First-principles data

Crystal, Space group, Functional, Remark, Result
Fe13Co3, P4/mmm, GGA-PBE, -, unit cell volume 185.1 Å³; number of atoms in the cell 16
Sc4InSiC2, P-6m2, SevenNet-l3i5 (machine-learned potential), -, unit cell volume (Z = 1) 139.1 Å³; volume per atom 17.38 Å³
CdPb3Ta4O14, R-3m, r²SCAN, -, "unit cell volume (hexagonal axes, Z = 3) 906.8 Å³; volume per atom 13.74 Å³"
Sc10Ti13N27, C2/m, r²SCAN, -, unit cell volume 1093 Å³; number of formula units Z 2
Cd2MgSe2Te, Imm2, HSE, -, unit cell volume 363.4 Å³; number of formula units Z 2
ordered PtGe0.5Si0.5, Pmc21, GGA-PBE, -, unit cell volume 128.8 Å³; number of atoms in the cell 8; volume per atom 16.10 Å³
MgCuO2, P3m1, DFT-LDA, doubtful, unit cell volume 89.31 Å³; number of formula units Z 2
YSiH, I41/amd, r²SCAN, -, unit cell volume 360.2 Å³; number of atoms in the cell 24